Calculated properties

## CoTiO3 in R-3
r2SCAN results
remark: not the ground state
magnetic moment per formula unit: 0.00 μB

## Ba10Ni5O30Ta4 in R-3m
r2SCAN+U results
total magnetic moment: 0.00 μB/formula unit

## Ga4Hf3Mn2 in C2/m
r2SCAN results
magnetic moment per formula unit: 0.00 μB

## As2NbNiSr in I-4m2
r2SCAN results
total spin moment per formula unit: 0.49 μB

## GaO8PV2 in C2/m
rVV10 results
remark: another spin order may be lower
total magnetic moment per formula unit: 2.00 μB

## CdPSb in Pna2_1
r2SCAN+rVV10 results
net moment: 0.00 μB/formula unit

## Mn4O7 in P-1
r2SCAN results
total spin moment: 0.00 μB per formula unit

## Ca8Ti7H4O20 in P1
r2SCAN+U results
magnetic moment: 0.00 μB/formula unit